{"formula": "VOBrCl", "sg": "C2", "xc": "r²SCAN+U+rVV10", "magnetization M [μB/atom]": 0.0}
{"formula": "CaBi2PdO6", "sg": "R3, rhombohedral", "xc": "r²SCAN", "remark": "signs depend on the cell's orientation", "optical-phonon contribution to the Pockels tensor element r51 [pm/V]": -10.6, "optical-phonon contribution to the Pockels tensor element r11 [pm/V]": -7.37, "optical-phonon contribution to the Pockels tensor element r13 [pm/V]": -7.97, "optical-phonon contribution to the Pockels tensor element r41 [pm/V]": -6.79, "optical-phonon contribution to the Pockels tensor element r33 [pm/V]": -5.02, "optical-phonon contribution to the Pockels tensor element r22 [pm/V]": -6.14}
{"formula": "NaCu2HgF8", "sg": "I422", "xc": "r²SCAN", "average net Bader charge per Na atom [e]": 0.92, "average net Bader charge per Cu atom [e]": 1.49, "average net Bader charge per Hg atom [e]": 1.42, "average net Bader charge per F atom [e]": -0.66}
{"formula": "RuNi4Al5", "sg": "P4/mmm, tetragonal", "xc": "GGA-PBEsol", "electronic DOS in a window of about ±0.2 eV centered on the Fermi energy [states/eV per atom]": 0.458}